DFT results

At the TM level, C15 ZrCo$_{2}$ in Fd-3m, cubic shows a unit-cell volume of 318.4 Å³, a number of atoms in the cell of 24 and a volume per atom of 13.26 Å³. According to DFT (PBEsol), LaAg$_{2}$ in P6/mmm, hexagonal has a conventional cell volume of 70.02 Å³, a number of formula units Z of 1 and a volume per atom of 23.34 Å³. At the r2SCAN+rVV10 level, Pm$_{6}$CoCl$_{10}$ in P-1, triclinic shows a unit cell volume of 487.9 Å³ and a number of atoms in the cell of 17. At the DFT (PBEsol) level, LaYNb$_{2}$O$_{8}$ in C2, monoclinic shows a unit cell volume of 307.3 Å³ and a number of atoms in the cell of 24.